NiCaSi$_{2}$O$_{6}$ clinopyroxene (temperature: 300) was studied in Boltzmann equation in the hybrid HSE06, where its average fractional linewidth Γ/ω at T = 300 K from the HSE06 phonon BTE equals 1.50 % and its HSE06 BTE fraction of phonon thermal conductivity arising from intermode tunneling at 300 K equals 7.00 %.